Calculated properties

With r2SCAN+rVV10, we obtain for a neutral vacant Zn site (Va_Zn) in orthorhombic BaZn2Sb2 in Pnma (site 4c at 0.1 0.25 0.45, Zn-rich) a formation enthalpy of 0.44 eV.

Calculations on N on O's site in Ca2Zr3O8 in C2/m (site 4i at 0.1 0 0.41, in the growth that favours it most) with r2SCAN with HSE06 band edges yield a formation energy in the +3 charge state with the Fermi level at the valence band maximum of -0.60 eV, a formation energy in the 0 charge state with the Fermi level at the valence band maximum of 2.18 eV and a formation energy in the -1 charge state with the Fermi level at the valence band maximum of 4.26 eV.

With r2SCAN+rVV10, we obtain for monoclinic CaLaY2Bi4 in P2/m an unscreened Drude plasma frequency ħω_p of 2.70 eV, a smallest principal value of unscreened ħω_p of 2.43 eV, a lowest plasmon energy of 12.97 eV, a solar absorptance αs (opaque) of 61 %, a luminous transmittance T_lum for a 10 nm thin film of 45 % and a width of the hyperbolic region of 0.00 eV.

Calculations on Ba3Sc2NbO9 in P-3m1 with r2SCAN yield a magnetization of 0.055 T and a spin polarisation P(EF) of -98 %.

Calculations on interstitial hydrogen segregated at the TiN(001)/Si(001) interface (1.35×10¹⁴ per cm²) with r2SCAN (remark: the contact is strongly strained; an idealized interface; this method failed its lab check) yield an E_rel of an interstitial in bulk Si vs. the main interface site of 1.87 eV, an E_rel of the interface interstitial vs. the main interface site of 0.00 eV and a ΔE (main interface site → interstitial site in bulk TiN) of 2.47 eV.

Calculations on interstitial N in MgGeN2 in I-42d with r2SCAN with HSE06 band edges (remark: further charges may be stable) yield a ZPL of the conduction-band-to-defect transition (initial charge state 0) of 1.12 eV, a structural relaxation energy after a defect of charge 0 captures an electron of 0.65 eV, a mean energy of the phonons coupled to electron capture by a center of charge 0 of 92 meV, a lower limit on the Huang–Rhys factor for electron capture by a center of charge 0 of 7.1 and a classical nonradiative multiphonon (NMP) barrier for electron capture in charge state 0 of 0.08 eV.

With PBEsol, we obtain for rhombohedral Pd5Sn in R32 a cell volume per atom of 15.3 Å³/atom.

Calculations on monoclinic CaLaCrMoO6 in Pc with r2SCAN+U yield a calculated band gap Eg of 1.32 eV.

With PBEsol, we obtain for trigonal TiNbNi2Zn2 in P-3m1 (at 20 GPa) (remark: without LO-TO splitting) a highest optical phonon frequency at Γ of 363 1/cm.

With r2SCAN+D4, we obtain for orthorhombic In2GaBAs4 in Pmm2 a calculated band gap Eg of 0.20 eV.

Calculations on orthorhombic Ag3VSe2S2 in Cmm2 with r2SCAN+rVV10 yield an E_hull of 102 meV per atom, an atomization energy per atom of 3.63 eV/atom and a density ρ of 4.60 g/cc.

With r2SCAN, we obtain for rhombohedral Ba2PdPtCu6 in R-3m a CIELAB lightness of 79, an a* value of 6, a b* value of 5 and a CIELAB chroma of 7.

Calculations on monoclinic Li5GaGe2O8 in Pc with HSE06 yield a calculated band gap Eg of 5.01 eV.

With r2SCAN+rVV10, we obtain for monoclinic Ba2VSe5 in Cm an elastic constant C44 of 18.0 GPa, an elastic constant C55 of 10.0 GPa, an elastic constant C66 of 20.1 GPa, an elastic constant C15 of -4.0 GPa, an elastic constant C25 of -1.3 GPa and an elastic constant C35 of 2.1 GPa.

With r2SCAN, we obtain for stannite Cu2CdSnSe4 in I-42m (at 300 K) a lattice thermal conductivity κL in the a direction of 5.8 W/(m K), a κ_lat (b axis) of 5.8 W/(m K) and a LTC along the c-axis of 4.9 W/(m K). Measurements on it find a thermal conductivity of 1.01 W/(m K).

With AM05, we obtain for GeAl2O4 in Ama2 (remark: doubtful: it includes the strain energy of another functional's geometry) a formation energy from the elements of -2.36 eV/atom.

With r2SCAN, we obtain for the monoclinic Ga2AlAsTe3 (001) surface in Cm a surface energy γ of 0.37 J/m².

With r2SCAN, we obtain for a neutral vacant Fe site (Va_Fe) in tetragonal MnFeNi4Rh2 in P4/mmm a change in total supercell magnetisation on introducing a vacancy of -2 Bohr magnetons.

With r2SCAN, we obtain for Li2PbGeS4 in I-42m a cell volume per atom of 20.9 Å³/atom.

With r2SCAN, we obtain for cubic Ba2LaAsO6 in Fm-3m an averaged Ba self-IFC of 86 N/m, an averaged La self-IFC of 248 N/m, an averaged As self-IFC of 494 N/m and an averaged O self-IFC of 173 N/m.

With rigid-ion Morse (force field), we obtain for Mg4SnGeO8 in P3m1 (remark: without LO-TO splitting) a highest optical phonon frequency at Γ of 880 1/cm.

With r2SCAN+SOC, we obtain for holes in the valence band of monoclinic Au2HfTe3 in C2/m (remark: The undoped crystal's own electrons and holes change the coefficient by 10 μV/K or more up to 10¹⁹ per cm³ at 600 K and up to 10²⁰ at 900 K, and the second set's often at heavier doping and lower temperature too. Those values, of which some even have their sign reversed, hang on the gap, and on giving electrons and holes the same relaxation time. r2SCAN usually makes a gap too narrow. HSE06 gives these bands a gap of 0.71 eV) a S (600 K, doping 1e+18 cm⁻³) of 20 μV/K, a S (600 K, doping 1e+19 cm⁻³) of 349 μV/K, a S (600 K, doping 1e+20 cm⁻³) of 237 μV/K and a S (600 K, doping 1e+21 cm⁻³) of 83 μV/K.

Calculations on Fe2Co5 in C2/m with r2SCAN yield a magnetization of 2.26 T and a spin polarisation P(EF) of -62 %.

Calculations on rhombohedral Rb4La3PuO8 in R-3m with r2SCAN+U yield a magnetization of 0.19 T.